| formula | symmetry | theory | result |
|---|---|---|---|
| rhombohedral InNi$_2$O$_6$Sb | R3 | r2SCAN+U | effective density of valence states at 300 K 1.3e+21 per cm³; distance to the next valence band of its spin 0.00 eV; distance to the valence top of the other spin 0.05 eV |
| rhombohedral B$_2$NiO$_6$Si | R$\bar{3}$ | r2SCAN+U | effective density of valence states at 300 K 4.4e+20 per cm³; distance to the next valence band of its spin 0.00 eV; distance to the valence top of the other spin 0.02 eV |
| monoclinic BiCl$_6$Yb | C2 | r2SCAN+rVV10 | effective density of valence states at 300 K 5.2e+20 per cm³; distance to the next valence band of its spin 0.02 eV |
| monoclinic F$_6$Hg$_3$Se$_2$V | C2/m | r2SCAN+U+rVV10 | effective density of valence states at 300 K 1.4e+21 per cm³; distance to the next valence band of its spin 1.42 eV; distance to the valence top of the other spin 1.50 eV |
| hexagonal CsF$_3$Ni | P6$_3$/mmc | r2SCAN+U | effective density of valence states at 300 K 1.1e+21 per cm³; distance to the next valence band of its spin 0.00 eV; distance to the valence top of the other spin 0.12 eV |
| LiCr(PO4)F | P-1 | r2SCAN+U | effective density of valence states at 300 K 2.1e+20 per cm³; distance to the next valence band of its spin 0.24 eV; distance to the valence top of the other spin 0.97 eV |
| triclinic Br$_8$Cd$_2$MnTl | P$\bar{1}$ | r2SCAN+U+rVV10 | effective density of valence states at 300 K 1.2e+20 per cm³; distance to the next valence band of its spin 0.02 eV; distance to the valence top of the other spin 0.07 eV |
| tetragonal Cl$_6$MnNaTl$_2$ | I4/m | r2SCAN+U+rVV10 | effective density of valence states at 300 K 8.5e+19 per cm³; distance to the next valence band of its spin 0.00 eV; distance to the valence top of the other spin 0.04 eV |
| trigonal BaMnO$_8$P$_2$ | P$\bar{3}$ | r2SCAN+U | effective density of valence states at 300 K 2.9e+20 per cm³; distance to the next valence band of its spin 0.00 eV; distance to the valence top of the other spin 0.07 eV |
| rhombohedral Cs$_2$F$_{12}$PuZn$_3$ | R$\bar{3}$m | r2SCAN meta-GGA | effective density of valence states at 300 K 1.4e+20 per cm³; distance to the next valence band of its spin 0.72 eV; distance to the valence top of the other spin 0.00 eV |
| RbPu2O7 | Imma | r2SCAN meta-GGA | effective density of valence states at 300 K 1.5e+20 per cm³; distance to the next valence band of its spin 0.25 eV; distance to the valence top of the other spin 0.34 eV |
| Na2Ce2Cl7 | Imm2 | r2SCAN+U | effective density of valence states at 300 K 1.3e+21 per cm³; distance to the next valence band of its spin 1.01 eV |
| CsCuInCl6 | C2 | r2SCAN+rVV10 | effective density of valence states at 300 K 1.1e+21 per cm³; distance to the next valence band of its spin 0.25 eV; distance to the valence top of the other spin 0.05 eV |
| monoclinic BeCsF$_6$Gd | P2$_1$/m | r2SCAN meta-GGA | effective density of valence states at 300 K 1.5e+21 per cm³; distance to the next valence band of its spin 0.00 eV; distance to the valence top of the other spin 0.20 eV |
| rhombohedral Co$_3$H$_2$O$_{10}$RaV$_2$ | R$\bar{3}$m | r2SCAN+U | effective density of valence states at 300 K 7.4e+19 per cm³; distance to the next valence band of its spin 0.18 eV; distance to the valence top of the other spin 0.24 eV |
| K4VS4 | P42/nmc | r2SCAN+rVV10 | effective density of valence states at 300 K 6.7e+20 per cm³; distance to the next valence band of its spin 0.00 eV; distance to the valence top of the other spin 1.54 eV |
| trigonal Ba$_6$Cl$_6$F$_{12}$Mn$_2$Zn | P$\bar{3}$ | r2SCAN+U | effective density of valence states at 300 K 1.1e+21 per cm³; distance to the next valence band of its spin 0.00 eV; distance to the valence top of the other spin 1.09 eV |
| monoclinic Br$_2$Ca$_3$Cl$_6$Mn | C2/m | r2SCAN+U+rVV10 | effective density of valence states at 300 K 6.9e+20 per cm³; distance to the next valence band of its spin 0.14 eV; distance to the valence top of the other spin 0.47 eV |
| trigonal AgF$_6$NiRu | P$\bar{3}$1c | r2SCAN+U | effective density of valence states at 300 K 9e+20 per cm³; distance to the next valence band of its spin 0.00 eV; distance to the valence top of the other spin 0.30 eV |
| monoclinic O$_8$V$_3$Zn | P2$_1$/m | r2SCAN+U | effective density of valence states at 300 K 6.6e+20 per cm³; distance to the next valence band of its spin 0.00 eV; distance to the valence top of the other spin 1.88 eV |